Computed values

Calculations on Na2MgCdAs2 (space group #115) with PBEsol (remark: doubtful: the gap is so narrow that the bands may be inverted) yield a hole eff. mass (directional harmonic avg.) of 0.089 m_e. Calculations on Li6UO6 (space group #166) (+3% biaxial strain in (0001), no Poisson relaxation) with TASK (remark: doubtful) yield a hole eff. mass (directional harmonic avg.) of 2.576 m_e. With PBEsol, we obtain for K3SeO4F (space group #215) (constrained to the K3TeO4F lattice) (remark: doubtful) a hole eff. mass (directional harmonic avg.) of 5.817 m_e. Calculations on FrCs3At4 (space group Im-3m) with HSE06 yield a hole eff. mass (directional harmonic avg.) of 0.866 m_e, a Voigt–Reuss–Hill shear modulus of 5.58 GPa, a modulus of elasticity (Hill average) of 14.02 GPa, a maximum phonon frequency at Γ (simulation cell) of 49.30 cm^-1, an energy relative to the composition-weighted average of FrAt and CsAt in their Pm-3m forms of 0.569 meV atom⁻¹ and a VRH Poisson's ratio of 0.258. Calculations on MgHg2S3 (space group Cmc21) with PBEsol yield a hole eff. mass (directional harmonic avg.) of 0.300 m_e, a Voigt–Reuss–Hill shear modulus of 16.11 GPa, a modulus of elasticity (Hill average) of 44.28 GPa, a VRH Poisson's ratio of 0.374 and a speed of sound (longitudinal, polycrystalline) of 3.676 km s⁻¹. With PBEsol, we obtain for LuAgSSe (space group #12) a hole eff. mass (directional harmonic avg.) of 0.334 m_e. Calculations on C7H3F2N (space group #11) (pressure: 4 GPa) with HSE06+D3(BJ) (remark: doubtful) yield a hole eff. mass (directional harmonic avg.) of 2.121 m_e. With PBEsol, we obtain for Rb2MgBr2Cl2 (space group #139) a hole eff. mass (directional harmonic avg.) of 1.819 m_e, a Voigt–Reuss–Hill shear modulus of 9.78 GPa, a modulus of elasticity (Hill average) of 25.35 GPa, an elastic stiffness coefficient c11 of 42.35 GPa and an elastic stiffness coefficient c12 of 13.00 GPa. Calculations on RbKMgGeO4 (space group I-4) with r²SCAN yield a hole eff. mass (directional harmonic avg.) of 2.789 m_e, a maximum phonon frequency at Γ (simulation cell) of 804.0 cm^-1 and an energy relative to the composition-weighted average of K2MgGeO4 and Rb2MgGeO4 in their I-4 forms of 11.34 meV atom⁻¹. Calculations on YGeTe3 (space group #162) with rVV10+SOC (remark: doubtful: the gap is so narrow that the bands may be inverted) yield a hole eff. mass (directional harmonic avg.) of 0.273 m_e. With PBEsol+D3, we obtain for C2H6S2 (space group #19) (+4.5% shear deformation between [100] and [010]) a hole eff. mass (directional harmonic avg.) of 3.876 m_e. With LDA, we obtain for Rb2AuCl (space group R-3m) a hole eff. mass (directional harmonic avg.) of 2.818 m_e. With optB86b-vdW, we obtain for SnGeSeTe (space group #31) a hole eff. mass (directional harmonic avg.) of 0.260 m_e. Calculations on MoW3Te8 (space group Imm2) (+2% biaxial strain in the (010) plane, other dimensions held) with rev-vdW-DF2 (remark: doubtful) yield a hole eff. mass (directional harmonic avg.) of 1.240 m_e. Calculations on LaTaO4 (space group #36) (-1.5% [100] uniaxial strain) with r²SCAN (remark: doubtful) yield a hole eff. mass (directional harmonic avg.) of 2.303 m_e. Calculations on Cu3TaS3Te (space group R3m) with TM yield a hole eff. mass (directional harmonic avg.) of 0.593 m_e. With r2SCAN+SOC, we obtain for Al2Ga2As3Sb (space group #38) a hole eff. mass (directional harmonic avg.) of 0.160 m_e. Calculations on ordered AlP0.625As0.375 (space group #38) with mBJ yield a hole eff. mass (directional harmonic avg.) of 0.410 m_e. With r²SCAN, we obtain for AcCd2BiO6 (space group R3) (remark: doubtful) a hole eff. mass (directional harmonic avg.) of 2.586 m_e. Calculations on RbAlO2 (space group #122) with LDA yield a hole eff. mass (directional harmonic avg.) of 1.767 m_e. Calculations on Mg2Nb2O7 (space group C2/m) with LDA yield a hole eff. mass (directional harmonic avg.) of 1.473 m_e. With PBEsol+D3(BJ), we obtain for ordered GeS0.5Se1.5 (space group #8) a hole eff. mass (directional harmonic avg.) of 0.442 m_e. With mBJ, we obtain for CaB4O7 (space group #63) a hole eff. mass (directional harmonic avg.) of 3.402 m_e. Calculations on ZrHf2S2Se4 (space group #5) with LDA yield a hole eff. mass (directional harmonic avg.) of 0.553 m_e. With r²SCAN, we obtain for LiInGa4Se8 (space group P-42m) a hole eff. mass (directional harmonic avg.) of 1.117 m_e. Calculations on BaBiTe2F (space group #12) with optB88-vdW yield a hole eff. mass (directional harmonic avg.) of 2.075 m_e. With r²SCAN, we obtain for BaMg2As2O8 (space group #148) a hole eff. mass (directional harmonic avg.) of 1.966 m_e. With PBEsol, we obtain for anatase-type SnO2 (remark: doubtful) a hole eff. mass (directional harmonic avg.) of 3.319 m_e. With PBEsol, we obtain for Cs2GeCl4Br2 (space group #139) (remark: doubtful) a hole eff. mass (directional harmonic avg.) of 1.382 m_e. With mBEEF, we obtain for LiAuCl2 (space group R-3m) (remark: doubtful) a hole eff. mass (directional harmonic avg.) of 3.117 m_e. Calculations on C14H12F12I2N2 (space group P-1) (at 2 GPa) with r²SCAN (remark: doubtful) yield a hole eff. mass (directional harmonic avg.) of 4.102 m_e. With GFN1-xTB (tight binding), we obtain for B2NP (space group P-4m2) (+0.8% biaxial strain in the (001) plane) a hole eff. mass (directional harmonic avg.) of 0.408 m_e, an elastic strain energy of 1.670 meV atom⁻¹ and an avg. in-plane stress (+ = tension) of 3.725 GPa.